Simulation summary

crystal & symmetry & functional & result \\
\hline
Ba2Ir3InSn4 & P-4m2 & DFT-r2SCAN & ε″ (interband, 0.5 eV) 59; ε″ (interband, 0.75 eV) 38; ε″ (interband, 1 eV) 28; ε″ (interband, 1.25 eV) 24; ε″ (interband, 1.5 eV) 21; ε″ (interband, 2 eV) 15 \\
HfPtCu$_{4}$ & F-43m, No. 216 & DFT-r2SCAN & ε″ (interband, 0.5 eV) 96; ε″ (interband, 0.75 eV) 65; ε″ (interband, 1 eV) 41; ε″ (interband, 1.25 eV) 14; ε″ (interband, 1.5 eV) 5.3; ε″ (interband, 2 eV) 12 \\
La2Ag4Al5 & Fmmm & DFT-r2SCAN & ε″ (interband, 3 eV) 12; ε″ (interband, 5 eV) 6.2 \\
YSc$_{2}$Al$_{9}$ & P4/mmm, No. 123 & DFT-r2SCAN & ε″ (interband, 0.5 eV) 6.4; ε″ (interband, 0.75 eV) 9.0; ε″ (interband, 1 eV) 14; ε″ (interband, 1.25 eV) 16; ε″ (interband, 1.5 eV) 17; ε″ (interband, 2 eV) 35 \\
Y$_{3}$ScPd$_{2}$ & Immm, No. 71 & DFT-r2SCAN & ε″ (interband, 3 eV) 7.9; ε″ (interband, 5 eV) 6.7 \\
Ca2Rh4IrB4 & Fmmm & DFT-r2SCAN & ε″ (interband, 0.5 eV) 21; ε″ (interband, 0.75 eV) 17; ε″ (interband, 1 eV) 17; ε″ (interband, 1.25 eV) 23; ε″ (interband, 1.5 eV) 27; ε″ (interband, 2 eV) 20 \\
Pd4Cu5Al & P-1 & DFT-r2SCAN & ε″ (interband, 0.5 eV) 44; ε″ (interband, 0.75 eV) 17; ε″ (interband, 1 eV) 19; ε″ (interband, 1.25 eV) 25; ε″ (interband, 1.5 eV) 24; ε″ (interband, 2 eV) 17 \\
LaAgGaAl$_{2}$ & Imm2, No. 44 & DFT-r2SCAN & ε″ (interband, 3 eV) 16; ε″ (interband, 5 eV) 7.7 \\
CaY$_{3}$Cu$_{4}$ & R-3m, No. 166 & DFT-r2SCAN & ε″ (interband, 3 eV) 6.7; ε″ (interband, 5 eV) 7.6 \\
Zr$_{2}$Pt$_{2}$Zn & P4/mbm, No. 127 & DFT-r2SCAN & ε″ (interband, 3 eV) 17; ε″ (interband, 5 eV) 9.3 \\
Zr$_{2}$PdAu & P4/mmm, No. 123 & DFT-r2SCAN & ε″ (interband, 0.5 eV) 61; ε″ (interband, 0.75 eV) 48; ε″ (interband, 1 eV) 35; ε″ (interband, 1.25 eV) 21; ε″ (interband, 1.5 eV) 16; ε″ (interband, 2 eV) 8.0 \\
MgIr3P2 & C2/m & DFT-r2SCAN & ε″ (interband, 3 eV) 16; ε″ (interband, 5 eV) 9.8 \\
AuZn5 & Cm & DFT-r2SCAN & ε″ (interband, 3 eV) 15; ε″ (interband, 5 eV) 2.6 \\
Ca$_{3}$In$_{11}$ & Immm, No. 71 & DFT-r2SCAN & ε″ (interband, 3 eV) 12; ε″ (interband, 5 eV) 3.3 \\
ScTi$_{3}$Sn$_{2}$C$_{2}$ & P3m1, No. 156 & DFT-r2SCAN & ε″ (interband, 3 eV) 14; ε″ (interband, 5 eV) 12 \\
Yb$_{2}$C$_{3}$ & I-43d, No. 220 & DFT-r2SCAN & ε″ (interband, 0.5 eV) 49; ε″ (interband, 0.75 eV) 38; ε″ (interband, 1 eV) 26; ε″ (interband, 1.25 eV) 17; ε″ (interband, 1.5 eV) 14; ε″ (interband, 2 eV) 12 \\
Nb$_{12}$In$_{3}$Ga & Pmmm, No. 47 & DFT-r2SCAN & ε″ (interband, 0.5 eV) 123; ε″ (interband, 0.75 eV) 57; ε″ (interband, 1 eV) 25; ε″ (interband, 1.25 eV) 30; ε″ (interband, 1.5 eV) 31; ε″ (interband, 2 eV) 26 \\
Ti$_{2}$NbGa & P4/mmm, No. 123 & DFT-r2SCAN & ε″ (interband, 0.5 eV) 61; ε″ (interband, 0.75 eV) 42; ε″ (interband, 1 eV) 38; ε″ (interband, 1.25 eV) 35; ε″ (interband, 1.5 eV) 36; ε″ (interband, 2 eV) 22 \\
Y$_{2}$CuGe$_{3}$ & Pmm2, No. 25 & DFT-r2SCAN & ε″ (interband, 3 eV) 14; ε″ (interband, 5 eV) 8.8 \\
InGe$_{6}$Se$_{8}$ & R-3, No. 148 & r2SCAN+rVV10 & ε″ (interband, 3 eV) 11; ε″ (interband, 5 eV) 11 \\
SrIrIn$_{4}$ & Pmma, No. 51 & DFT-r2SCAN & ε″ (interband, 0.5 eV) 27; ε″ (interband, 0.75 eV) 13; ε″ (interband, 1 eV) 19; ε″ (interband, 1.25 eV) 21; ε″ (interband, 1.5 eV) 32; ε″ (interband, 2 eV) 33 \\
W$_{2}$CoPt & I4/mmm, No. 139 & DFT-r2SCAN & ε″ (interband, 3 eV) 24; ε″ (interband, 5 eV) 12 \\
Fe2NiRh & Cmmm & DFT-r2SCAN & ε″ (interband, 3 eV) 19; ε″ (interband, 5 eV) 5.5 \\
Fe5Ir & P4/mmm & DFT-r2SCAN & ε″ (interband, 3 eV) 19; ε″ (interband, 5 eV) 6.7 \\
body-centered cubic Li & - & DFT-r2SCAN & ε″ (interband, 0.5 eV) 0.00; ε″ (interband, 0.75 eV) 0.00; ε″ (interband, 1 eV) 0.00; ε″ (interband, 1.25 eV) 0.00; ε″ (interband, 1.5 eV) 0.00; ε″ (interband, 2 eV) 0.00 \\
CuAuZn$_{3}$ & P2$_{1}$/m, No. 11 & DFT-r2SCAN & ε″ (interband, 0.5 eV) 70; ε″ (interband, 0.75 eV) 53; ε″ (interband, 1 eV) 35; ε″ (interband, 1.25 eV) 29; ε″ (interband, 1.5 eV) 28; ε″ (interband, 2 eV) 21 \\
NiCu$_{3}$ & R-3m, No. 166 & DFT-r2SCAN & ε″ (interband, 0.5 eV) 44; ε″ (interband, 0.75 eV) 39; ε″ (interband, 1 eV) 31; ε″ (interband, 1.25 eV) 26; ε″ (interband, 1.5 eV) 23; ε″ (interband, 2 eV) 16 \\
Zr$_{2}$CSb & P6$_{3}$/mmc, No. 194 & DFT-r2SCAN & ε″ (interband, 0.5 eV) 36; ε″ (interband, 0.75 eV) 35; ε″ (interband, 1 eV) 27; ε″ (interband, 1.25 eV) 24; ε″ (interband, 1.5 eV) 25; ε″ (interband, 2 eV) 16 \\
Cu$_{3}$Te$_{2}$ & P4mm, No. 99 & DFT-r2SCAN & ε″ (interband, 3 eV) 12; ε″ (interband, 5 eV) 9.7 \\
La$_{3}$Mg$_{2}$Ge$_{4}$ & C2/m, No. 12 & DFT-r2SCAN & ε″ (interband, 0.5 eV) 20; ε″ (interband, 0.75 eV) 24; ε″ (interband, 1 eV) 22; ε″ (interband, 1.25 eV) 23; ε″ (interband, 1.5 eV) 21; ε″ (interband, 2 eV) 20 \\
Ca$_{2}$Mg$_{6}$Zn$_{3}$ & P-62m, No. 189 & DFT-r2SCAN & ε″ (interband, 0.5 eV) 113; ε″ (interband, 0.75 eV) 53; ε″ (interband, 1 eV) 48; ε″ (interband, 1.25 eV) 25; ε″ (interband, 1.5 eV) 15; ε″ (interband, 2 eV) 5.6 \\
La$_{6}$P$_{3}$Se$_{2}$S & C2/m, No. 12 & r2SCAN+rVV10 & ε″ (interband, 3 eV) 5.0; ε″ (interband, 5 eV) 7.6 \\